Computed values

Q: What does r2SCAN meta-GGA give for Cd3Pb5Sn2Se4Te6 [C2, No. 5] (remark: doubtful: the cell and its end members may not have kept one structure)?
A: The ΔE_mix vs. Imm2 Pb4SnSe2Te3 and Imm2 Cd4SnSe2Te3 is 15.82 meV/atom.